DFT results

r2SCAN+rVV10 predicts that Ta2NbSe2S4 (Cm) has a vacuum level difference between the two sides of the monolayer of 0.18 eV, a vertical distance between the top and bottom atoms of a layer of 3.28 Å, a strain ε of the layer when freed from the bulk of 0.0 %, an interlayer distance in the bulk crystal of 6.30 Å and a min. interlayer contact length of 3.60 Å.